DFT results

- crystalline CdNb/a-ZrO2 interface, with 4.5 O/nm² at the interface: r2SCAN with HSE06 band edges (remark: a learned potential made the glass; doubtful) p-type barrier height 3.97 eV
- SbSi on amorphous HfO2: r2SCAN with HSE06 band edges (remark: a learned potential made the glass; doubtful) p-type barrier height 3.774 eV
- Zr3Mn/a-HfO2 interface: r2SCAN with HSE06 band edges (remark: a learned potential made the glass; doubtful) p-type barrier height 4.29 eV
- Re3Sr/a-Al2O3 interface: r2SCAN with HSE06 band edges (remark: a learned potential made the glass; doubtful) p-type barrier height 5.13 eV
- crystalline Hf/a-HfO2 interface, with 4.5 O/nm² at the interface: r2SCAN with HSE06 band edges (remark: a learned potential made the glass; doubtful) p-type barrier height 4.363 eV
- HfW2(110) on top of Bi4Si3O12(110): r2SCAN+rVV10 with HSE06 band edges (remark: this method failed a lab check: a barrier's change between two metals on one substrate) p-type barrier height 2.92 eV
- Pnma NiGe(101) on Fd-3m Bi2Sn2O7(110): r2SCAN+rVV10 with HSE06 band edges (remark: this method failed a lab check: a barrier's change between two metals on one substrate) p-type barrier height 2.27 eV
- a-Ti0.9Sc0.1O1.95 on top of ML WSe2: r2SCAN with hybrid band edges (remark: a learned potential made the glass; this method failed its lab check) valence-band offset ΔE_v (barrier for holes from WSe2 into Ti0.9Sc0.1O1.95) 3.301 eV
- monolayer PbI2 on In(101): r2SCAN+rVV10 with HSE06 band edges (remark: this method failed a lab check: a barrier's change between two contacts, against spectra) p-type barrier height 2.84 eV
- Cr3Pt/a-SiO2 interface: r2SCAN with HSE06 band edges (remark: a learned potential made the glass; doubtful) p-type barrier height 4.93 eV
- HfIn on amorphous HfO2: r2SCAN with HSE06 band edges (remark: a learned potential made the glass; doubtful) p-type barrier height 4.15 eV
- Pd3Ba/a-ZrO2 interface: r2SCAN with HSE06 band edges (remark: a learned potential made the glass; doubtful) p-type barrier height 4.02 eV
- largely disordered LaTa on amorphous ZrO2 with 4.5 O/nm² between them: r2SCAN with HSE06 band edges (remark: a learned potential made the glass; doubtful) p-type barrier height 4.389 eV
- a-Ba0.7Sr0.3O on top of 4H-SiC: r2SCAN with hybrid band edges (remark: a learned potential made the glass) valence-band offset ΔE_v (barrier for holes from 4H-SiC into Ba0.7Sr0.3O) 0.895 eV
- a-Sc0.6Ca0.4O1.3 on top of GaN: r2SCAN with hybrid band edges (remark: a learned potential made the glass) valence-band offset ΔE_v (barrier for holes from GaN into Sc0.6Ca0.4O1.3) 0.927 eV
- LaPd/a-HfO2 interface: r2SCAN with HSE06 band edges (remark: a learned potential made the glass; doubtful) p-type barrier height 4.46 eV
- Sr3Nb on amorphous HfO2: r2SCAN with HSE06 band edges (remark: a learned potential made the glass; doubtful) p-type barrier height 4.616 eV
- crystalline Ta3ScC4/a-Al2O3 interface, with 2 O/nm² at the interface: r2SCAN with HSE06 band edges (remark: a learned potential made the glass; doubtful) p-type barrier height 2.85 eV
- CoRu on amorphous Al2O3: r2SCAN with HSE06 band edges (remark: a learned potential made the glass; doubtful) p-type barrier height 3.758 eV
- RhRu/a-SiO2 interface: r2SCAN with HSE06 band edges (remark: a learned potential made the glass; doubtful) p-type barrier height 4.91 eV
- NiAl(110) on top of PbS(100): r2SCAN+rVV10 with HSE06 band edges (remark: this method failed a lab check: a barrier's change between two metals on one substrate) p-type barrier height 0.38 eV
- PdTa/a-HfO2 interface: r2SCAN with HSE06 band edges (remark: a learned potential made the glass; doubtful) p-type barrier height 3.834 eV
- NiZr/a-HfSiO4 interface: r2SCAN with HSE06 band edges (remark: a learned potential made the glass; doubtful) p-type barrier height 4.846 eV
- AlBe on amorphous HfO2: r2SCAN with HSE06 band edges (remark: a learned potential made the glass; doubtful) p-type barrier height 4.34 eV
- Ta2Se3(10-1) on top of PbS(110): r2SCAN+rVV10 with HSE06 band edges (remark: this method failed a lab check: a barrier's change between two metals on one substrate) p-type barrier height 0.40 eV
- largely disordered Tl/a-Al2O3 interface, with 2 O/nm² at the interface: r2SCAN with HSE06 band edges (remark: a learned potential made the glass; doubtful) p-type barrier height 3.909 eV
- a-B0.5Zr0.5O1.07N0.46 on top of 4H-SiC: r2SCAN with hybrid band edges (remark: a learned potential made the glass) valence-band offset ΔE_v (barrier for holes from 4H-SiC into B0.5Zr0.5O1.07N0.46) 1.387 eV
- a-Si0.9Lu0.1O1.95 on top of GaN: r2SCAN with hybrid band edges (remark: a learned potential made the glass) valence-band offset ΔE_v (barrier for holes from GaN into Si0.9Lu0.1O1.95) 1.942 eV
- crystalline Ta3ZrN4/a-HfO2 interface: r2SCAN with HSE06 band edges (remark: a learned potential made the glass; doubtful) p-type barrier height 3.351 eV
- Mo(110)/ML BiOBr junction: r2SCAN+rVV10 with HSE06 band edges (remark: this method failed a lab check: a barrier's change between two contacts, against spectra) p-type barrier height 3.746 eV
- Rh3Mg/a-HfO2 interface: r2SCAN with HSE06 band edges (remark: a learned potential made the glass; doubtful) p-type barrier height 3.79 eV
- Fe3Hf on amorphous HfO2: r2SCAN with HSE06 band edges (remark: a learned potential made the glass; doubtful) p-type barrier height 4.177 eV